NdMo₆As₂Te₆ (R3̄, no. 148) / r²SCAN / cell volume V (hexagonal axes, Z = 3): 1079 Å³
Sc₃ZrNb₂N₆ (scandium zirconium niobium nitride) (Cmcm, no. 63) / r²SCAN / cell volume V: 532.3 Å³ / number of formula units Z: 4